First-principles data

rhombohedral Ca$_{2}$AcUS$_{6}$ [R3] by r2SCAN+rVV10 → energy above the convex hull 112 meV atom⁻¹, E$_{coh}$ per atom 5.37 eV atom⁻¹, density 4.53 g/cm3, heat of formation with spin-orbit effects included -2.110 eV atom⁻¹
monoclinic C$_{17}$H$_{12}$FNO$_{3}$ [P2$_{1}$] by r2SCAN+rVV10 → energy above the convex hull 254 meV atom⁻¹, E$_{coh}$ per atom 5.32 eV atom⁻¹, density 1.55 g/cm3
manganite (manganese oxyhydroxide) by r2SCAN+U → energy above the convex hull 0.0 meV atom⁻¹, density 4.28 g/cm3; vs measured: density = 4.2 g/cm³ (monoclinic)
tetragonal Li$_{2}$CoI$_{4}$ [I-42m] by r2SCAN+U+rVV10 → energy above the convex hull 12 meV atom⁻¹, density 4.02 g/cm3, heat of formation with spin-orbit effects included -0.871 eV atom⁻¹
monoclinic TaMoO$_{5}$ [C2/c] by r2SCAN+U → energy above the convex hull 58 meV atom⁻¹, density 6.98 g/cm3, heat of formation with spin-orbit effects included -2.530 eV atom⁻¹
tetragonal K$_{2}$PdF$_{5}$ [P4/mmm] by r²SCAN → energy above the convex hull 27 meV atom⁻¹, E$_{coh}$ per atom 3.61 eV atom⁻¹, density 3.29 g/cm3
monoclinic BaNd$_{2}$BeO$_{5}$ [P2$_{1}$/c] by r²SCAN (remark: 4f levels left out) → energy above the convex hull 0.0 meV atom⁻¹, density 7.05 g/cm3
apatite-type Ba$_{5}$Os$_{3}$O$_{15}$Cl by r²SCAN → energy above the convex hull 0.0 meV atom⁻¹, E$_{coh}$ per atom 5.42 eV atom⁻¹, density 6.24 g/cm3, heat of formation with spin-orbit effects included -2.155 eV atom⁻¹; vs measured: density = 6.29 g/cm³ (apatite)